{"formula": "monoclinic Sr-Ca compound Sr5Ca2", "sg": "C2/m, monoclinic", "case": "neutral missing calcium atom, 28-atom supercell", "xc": "r2SCAN", "mean outward shift of the defect site's first shell of neighbours [Å]": 0.013, "largest shift of a host atom [Å]": 0.099}
{"formula": "Ta6CoC3S6", "sg": "C2/m", "case": "neutral S vacancy (site 2 of 2), 32-atom cell", "xc": "r2SCAN", "mean outward shift of the defect site's first shell of neighbours [Å]": 0.073, "largest shift of a host atom [Å]": 0.108}